Crystal; Symmetry; Functional; Remark; Result
Nowotny–Juza LiCdAs; -; r2SCAN meta-GGA; -; "stiffness coefficient c11 91.9 GPa; stiffness coefficient c12 32.8 GPa; stiffness coefficient c44 37.1 GPa"
Ga1 Mn3 V4; Pmmm, No. 47; r2SCAN meta-GGA; -; "stiffness coefficient c44 61.9 GPa; stiffness coefficient c55 89.9 GPa; stiffness coefficient c66 95.8 GPa"
Y6MgRu2; Immm; r2SCAN meta-GGA; -; "stiffness coefficient c44 29.4 GPa; stiffness coefficient c55 24.5 GPa; stiffness coefficient c66 29.9 GPa"
Ba2 In1 Pt1; Cm, No. 8; r²SCAN+rVV10; -; "stiffness coefficient c11 51.5 GPa; stiffness coefficient c12 33.0 GPa; stiffness coefficient c13 9.3 GPa; stiffness coefficient c22 39.5 GPa; stiffness coefficient c23 5.9 GPa; stiffness coefficient c33 13.7 GPa"
C13H10N4S; C2/c, No. 15; r²SCAN+rVV10; -; "stiffness coefficient c11 34.5 GPa; stiffness coefficient c12 10.7 GPa; stiffness coefficient c13 5.7 GPa; stiffness coefficient c22 14.2 GPa; stiffness coefficient c23 8.0 GPa; stiffness coefficient c33 18.2 GPa"
Ca1 Co1 La2 O6; P-1, No. 2; r²SCAN+U; -; "stiffness coefficient c11 195 GPa; stiffness coefficient c12 109 GPa; stiffness coefficient c13 117 GPa; stiffness coefficient c22 199 GPa; stiffness coefficient c23 110 GPa; stiffness coefficient c33 193 GPa"
Hf3Ni3PdAs4; Pm; r2SCAN meta-GGA; -; "stiffness coefficient c11 204 GPa; stiffness coefficient c12 101 GPa; stiffness coefficient c13 97.1 GPa; stiffness coefficient c22 225 GPa; stiffness coefficient c23 113 GPa; stiffness coefficient c33 262 GPa"
As2 Mo1 O7; P21/c, No. 14; r²SCAN+U+rVV10; -; "stiffness coefficient c11 43.5 GPa; stiffness coefficient c12 8.0 GPa; stiffness coefficient c13 26.3 GPa; stiffness coefficient c22 91.6 GPa; stiffness coefficient c23 12.8 GPa; stiffness coefficient c33 56.3 GPa"
Fe3 Ga1 Ni4; I4/mmm, No. 139; r2SCAN meta-GGA; -; "stiffness coefficient c11 239 GPa; stiffness coefficient c12 152 GPa; stiffness coefficient c13 158 GPa; stiffness coefficient c33 274 GPa; stiffness coefficient c44 106 GPa; stiffness coefficient c66 130 GPa"
C20H18N2O6; P-1, No. 2; r²SCAN+rVV10; -; "stiffness coefficient c11 22.9 GPa; stiffness coefficient c12 7.6 GPa; stiffness coefficient c13 6.9 GPa; stiffness coefficient c22 19.8 GPa; stiffness coefficient c23 17.4 GPa; stiffness coefficient c33 33.2 GPa"
Bi3 Cr1 Se6; P21/m, No. 11; r²SCAN+rVV10; -; "stiffness coefficient c11 60.0 GPa; stiffness coefficient c12 26.0 GPa; stiffness coefficient c13 20.8 GPa; stiffness coefficient c22 92.9 GPa; stiffness coefficient c23 23.2 GPa; stiffness coefficient c33 51.6 GPa"
As1 Sc5 Te5; C2/m, No. 12; r²SCAN+rVV10; -; "stiffness coefficient c44 30.4 GPa; stiffness coefficient c55 50.0 GPa; stiffness coefficient c66 29.3 GPa; stiffness coefficient c15 -16.4 GPa; stiffness coefficient c25 1.5 GPa; stiffness coefficient c35 11.1 GPa"
Bi5Ir2O12; C2/m; r2SCAN meta-GGA; -; "stiffness coefficient c11 199 GPa; stiffness coefficient c12 76.2 GPa; stiffness coefficient c13 81.5 GPa; stiffness coefficient c22 242 GPa; stiffness coefficient c23 87.1 GPa; stiffness coefficient c33 167 GPa"
BaRhIn6; P4/mmm; r2SCAN meta-GGA; -; "stiffness coefficient c11 96.5 GPa; stiffness coefficient c12 34.1 GPa; stiffness coefficient c13 41.3 GPa; stiffness coefficient c33 92.5 GPa; stiffness coefficient c44 25.2 GPa; stiffness coefficient c66 29.2 GPa"
As4 Hf2 Ni1 Pd3 Zr1; Pm, No. 6; r2SCAN meta-GGA; -; "stiffness coefficient c11 183 GPa; stiffness coefficient c12 106 GPa; stiffness coefficient c13 92.3 GPa; stiffness coefficient c22 213 GPa; stiffness coefficient c23 113 GPa; stiffness coefficient c33 242 GPa"
Ca1 Ni1 Sn3; I4mm, No. 107; r2SCAN meta-GGA; -; "stiffness coefficient c11 92.5 GPa; stiffness coefficient c12 54.3 GPa; stiffness coefficient c13 52.6 GPa; stiffness coefficient c33 99.6 GPa; stiffness coefficient c44 15.2 GPa; stiffness coefficient c66 28.3 GPa"
LaYAlSi; Amm2; r2SCAN meta-GGA; -; "stiffness coefficient c44 44.9 GPa; stiffness coefficient c55 33.0 GPa; stiffness coefficient c66 63.8 GPa"
Ba1 Ir4 Se8; C2/m, No. 12; r2SCAN meta-GGA; -; stiffness coefficient c46 11.0 GPa
CsUO2(SeO3)Cl; P21/c; r2SCAN meta-GGA; -; stiffness coefficient c46 0.7 GPa
In9 Mg1 Y2; P4/mmm, No. 123; r2SCAN meta-GGA; -; "stiffness coefficient c11 77.5 GPa; stiffness coefficient c12 47.6 GPa; stiffness coefficient c13 41.5 GPa; stiffness coefficient c33 80.2 GPa; stiffness coefficient c44 9.5 GPa; stiffness coefficient c66 20.5 GPa"
wolframite-type MgMoO4; -; r2SCAN meta-GGA; elastically unstable; stiffness coefficient c46 -39.8 GPa
Fe5 O24 P6 W1; P1, No. 1; r²SCAN+U; -; "stiffness coefficient c24 -10.7 GPa; stiffness coefficient c25 -0.7 GPa; stiffness coefficient c26 -25.2 GPa; stiffness coefficient c34 -16.7 GPa; stiffness coefficient c35 -20.0 GPa; stiffness coefficient c36 -6.8 GPa"
Co2 Fe1 N1 Pd1; P4/mmm, No. 123; r2SCAN meta-GGA; -; "stiffness coefficient c11 389 GPa; stiffness coefficient c12 129 GPa; stiffness coefficient c13 133 GPa; stiffness coefficient c33 340 GPa; stiffness coefficient c44 80.2 GPa; stiffness coefficient c66 96.6 GPa"
La2Mg3Ni2Ga; Cm; r2SCAN meta-GGA; -; "stiffness coefficient c11 100 GPa; stiffness coefficient c12 40.5 GPa; stiffness coefficient c13 36.9 GPa; stiffness coefficient c22 89.0 GPa; stiffness coefficient c23 55.6 GPa; stiffness coefficient c33 82.6 GPa"
O7 Si2 Sr1 Ti1; C2, No. 5; r2SCAN meta-GGA; -; "stiffness coefficient c11 314 GPa; stiffness coefficient c12 85.2 GPa; stiffness coefficient c13 107 GPa; stiffness coefficient c22 190 GPa; stiffness coefficient c23 120 GPa; stiffness coefficient c33 240 GPa"
La2Sc; C2/m; r2SCAN meta-GGA; -; "stiffness coefficient c11 61.3 GPa; stiffness coefficient c12 10.3 GPa; stiffness coefficient c13 13.6 GPa; stiffness coefficient c22 58.7 GPa; stiffness coefficient c23 22.0 GPa; stiffness coefficient c33 49.3 GPa"
In3 Pt2 Sc1 Ti2; Amm2, No. 38; r2SCAN meta-GGA; -; "stiffness coefficient c11 156 GPa; stiffness coefficient c12 85.1 GPa; stiffness coefficient c13 89.4 GPa; stiffness coefficient c22 207 GPa; stiffness coefficient c23 100 GPa; stiffness coefficient c33 204 GPa"
Y2HfN3; Immm; r2SCAN meta-GGA; -; "stiffness coefficient c11 406 GPa; stiffness coefficient c12 92.9 GPa; stiffness coefficient c13 115 GPa; stiffness coefficient c22 412 GPa; stiffness coefficient c23 94.9 GPa; stiffness coefficient c33 402 GPa"
Co2 Sc2 Si1; C2/c, No. 15; r2SCAN meta-GGA; -; stiffness coefficient c46 6.6 GPa
La3 Mg1 O12 Ti4; P1, No. 1; r²SCAN+U; -; "stiffness coefficient c24 1.7 GPa; stiffness coefficient c25 -3.7 GPa; stiffness coefficient c26 11.0 GPa; stiffness coefficient c34 -5.2 GPa; stiffness coefficient c35 15.5 GPa; stiffness coefficient c36 13.7 GPa"
In5 Mn2 Ti4; P2/m, No. 10; r2SCAN meta-GGA; -; "stiffness coefficient c11 150 GPa; stiffness coefficient c12 48.2 GPa; stiffness coefficient c13 41.3 GPa; stiffness coefficient c22 160 GPa; stiffness coefficient c23 46.7 GPa; stiffness coefficient c33 165 GPa"
P1 Sc3 Se2; Immm, No. 71; r2SCAN meta-GGA; -; "stiffness coefficient c11 159 GPa; stiffness coefficient c12 33.3 GPa; stiffness coefficient c13 67.6 GPa; stiffness coefficient c22 223 GPa; stiffness coefficient c23 38.5 GPa; stiffness coefficient c33 147 GPa"